First-principles data

Crystal  Symmetry  Theory  Remark  Ratio of bulk to shear moduli (K/G)  Speed of longitudinal sound waves [km/s]  Transverse acoustic velocity [km/s]  Mean sound speed [km/s]  T$_D$ [K]  Minimum phonon thermal conductivity [W/m-K]
BaAlGeH  P3m1  r²SCAN  -  1.25  4.78  2.97  3.28  351  0.77
Sr$_2$Rh$_5$Si$_4$  Fmmm  r²SCAN  metallic, and in good metals electrons carry most of the heat  2.13  5.46  2.94  3.28  374  0.92
VNi$_9$Zn$_2$  P4/mmm  r²SCAN  metallic, and in good metals electrons carry most of the heat  2.14  6.13  3.29  3.68  493  1.4
Y2ZrIr2In3  Amm2  r²SCAN  metallic, and in good metals electrons carry most of the heat  2.46  4.06  2.08  2.33  248  0.58
rhombohedral LaMgAu4Sn2  R-3m, No. 166  r²SCAN  metallic, and in good metals electrons carry most of the heat  6.94  2.89  1.00  1.14  122  0.35
HfTe2  R-3m  r²SCAN+rVV10  metallic, and in good metals electrons carry most of the heat  1.77  2.44  1.38  1.54  145  0.29
rhombohedral ScInF6  R-3, No. 148  r²SCAN  -  0.56  3.40  2.47  2.67  320  0.75
CuFeCr4Se8  F-43m  r²SCAN  -  2.20  4.74  2.52  2.82  307  0.73
C20H20Cl2N4PtS4  P-1  r²SCAN+rVV10  -  2.88  2.99  1.45  1.63  215  0.64
Sc$_2$Mg$_3$  P4/mmm  r²SCAN  metallic, and in good metals electrons carry most of the heat  1.66  6.14  3.55  3.94  412  0.91
Ti2Bi3Sb  Fmm2  r²SCAN  metallic, and in good metals electrons carry most of the heat  1.81  3.66  2.06  2.30  238  0.52
C$_{10}$H$_{15}$Br$_2$Cl$_3$O  P2$_1$  r²SCAN+rVV10  -  2.47  3.08  1.58  1.77  233  0.68
Bi$_3$In$_3$Se$_8$  R$\bar{3}$m  r²SCAN+rVV10  metallic, and in good metals electrons carry most of the heat  5.96  3.17  1.17  1.33  128  0.32
AgNiPd$_2$O$_6$  C2/m  r²SCAN+U  -  3.14  4.32  2.04  2.30  290  0.84
LaCu3  Pnma  r²SCAN  metallic, and in good metals electrons carry most of the heat  3.84  3.85  1.69  1.91  219  0.60
Zr$_3$TiSb$_2$P$_2$  P3m1  r²SCAN  metallic, and in good metals electrons carry most of the heat  1.66  5.84  3.38  3.75  408  0.94
TiTaTe$_4$  C2/m  r²SCAN+rVV10  metallic, and in good metals electrons carry most of the heat  1.42  2.91  1.75  1.94  192  0.39
AgPtIrO$_6$  P$\bar{3}$1c  r²SCAN  metallic, and in good metals electrons carry most of the heat  2.89  4.08  1.98  2.23  289  0.85
V4Ru5In  P4/mmm  r²SCAN  metallic, and in good metals electrons carry most of the heat  2.38  6.00  3.11  3.49  430  1.2
BaCaSn  P4/nmm  r²SCAN  -  1.66  3.50  2.02  2.24  197  0.36
Nb$_2$CrCo$_3$  R$\bar{3}$m  r²SCAN  metallic, and in good metals electrons carry most of the heat  2.25  5.74  3.03  3.39  428  1.2
Rb$_2$Cu$_2$ZrTe$_4$  C222  r²SCAN+rVV10  -  1.68  3.05  1.76  1.95  185  0.37
Ca3Zn2Bi4  C2/m  r²SCAN+rVV10  metallic, and in good metals electrons carry most of the heat  1.88  3.08  1.72  1.91  188  0.39
SrCa$_2$IrO$_5$  Immm  r²SCAN  -  2.20  6.09  3.24  3.62  453  1.2